Simulation summary

We ran HSE on KLiTlBi [R3m] and found that its conventional cell volume (hexagonal axes, 12 atoms) is 410.9 Å³ and its volume per atom is 34.24 Å³.

When Mg2Rh3In [Cmmm, #65] is calculated with r²SCAN, the conventional cell volume (Z = 2) is 184.0 Å³.

We ran GGA-PBEsol on RuVMo2N2 [Amm2, #38] and found that its conventional cell volume (Z = 2) is 137.8 Å³ and its volume per atom is 11.48 Å³.

When ScGaAl2N4 [Pm, #6] is calculated with GGA-PBE, the conventional cell volume is 95.04 Å³ and the number of formula units Z is 1.

We ran r²SCAN on SrCaTi2Pd4Sb4 [I-4] and found that its conventional cell volume (24 atoms) is 535.4 Å³.

When AcGaZrO5 [C2/c] is calculated with r²SCAN, the conventional cell volume is 464.0 Å³, the number of atoms in the cell is 32 and the volume per atom is 14.50 Å³.

When SiGeAs2O [P21, #4] is calculated with SevenNet-l3i5 (machine-learned potential) (remark: doubtful: it relaxed to a cell whose proportions differ from the given one's by over 8%), the conventional cell volume (10 atoms) is 211.1 Å³.

We ran GGA-PBEsol on AgAlGe2O6 [R-3, #148] and found that its conventional cell volume (hexagonal axes, Z = 3) is 374.0 Å³ and its volume per atom is 12.47 Å³.